SrPbTi₂O₆ [P4mm] / r²SCAN / volume of the conventional unit cell: 122.4 Å³ / number of formula units Z: 1
Si₆Ge₃CSn₂ [Cm] / GGA-PBE / volume of the conventional unit cell: 516.4 Å³ / number of formula units Z: 2
ordered MgMnSi₀.₅Ge₀.₅ [Imma] / GGA-PBEsol (remark: not the ground state) / volume of the conventional unit cell: 370.0 Å³ / number of atoms in the cell: 24
NbVBr₆ [Fm3̄m] / GGA-PBEsol / volume of the conventional unit cell: 1046 Å³ / number of atoms in the cell: 32 / volume per atom: 32.69 Å³